First-principles data

## BaGe4O9 in P321, trigonal
r2SCAN meta-GGA results
remark: signs depend on the cell's orientation
ions' part of the Pockels coefficient (r11): 0.29 pm/V
ions' part of the Pockels coefficient (r41): 0.29 pm/V

## LaSrAsS in R3m, rhombohedral
r2SCAN and r2SCAN+rVV10 results
remark: signs depend on the cell's orientation
ions' part of the Pockels coefficient (r33): -2.16 pm/V
ions' part of the Pockels coefficient (r13): -2.79 pm/V
ions' part of the Pockels coefficient (r22): 0.42 pm/V
ions' part of the Pockels coefficient (r51): -1.36 pm/V

## Zn3Ca4F14 in P-62m, hexagonal
r2SCAN meta-GGA results
remark: signs depend on the cell's orientation
ions' part of the Pockels coefficient (r11): -1.42 pm/V

## 19H-SiC
r2SCAN meta-GGA results
remark: signs depend on the cell's orientation
ions' part of the Pockels coefficient (r51): -0.25 pm/V
ions' part of the Pockels coefficient (r13): -0.28 pm/V
ions' part of the Pockels coefficient (r22): 0.05 pm/V

## ordered Cd0.5Zn0.5Se in Pmn21, orthorhombic
r2SCAN and r2SCAN+rVV10 results
remark: signs depend on the cell's orientation
ions' part of the Pockels coefficient (r33): 0.48 pm/V
ions' part of the Pockels coefficient (r13): -0.42 pm/V
ions' part of the Pockels coefficient (r23): -0.39 pm/V
ions' part of the Pockels coefficient (r51): -0.33 pm/V
ions' part of the Pockels coefficient (r42): -0.26 pm/V

## Ba4SnTe5 in I4
r2SCAN and r2SCAN+rVV10 results
remark: signs depend on the cell's orientation
ions' part of the Pockels coefficient (r33): -4.41 pm/V
ions' part of the Pockels coefficient (r51): -4.43 pm/V
ions' part of the Pockels coefficient (r13): -0.53 pm/V
ions' part of the Pockels coefficient (r41): 0.55 pm/V

## InMgCuTe3 in Cm, monoclinic
r2SCAN and r2SCAN+rVV10 results
remark: signs depend on the cell's orientation
ions' part of the Pockels coefficient (r23): -0.66 pm/V
ions' part of the Pockels coefficient (r42): -0.66 pm/V
ions' part of the Pockels coefficient (r11): 0.04 pm/V
ions' part of the Pockels coefficient (r21): 0.23 pm/V
ions' part of the Pockels coefficient (r62): 0.24 pm/V
ions' part of the Pockels coefficient (r31): 0.85 pm/V

## Ga3Na4Ge3O12Cl sodalite
r2SCAN meta-GGA results
remark: signs depend on the cell's orientation
ions' part of the Pockels coefficient (r41): -0.46 pm/V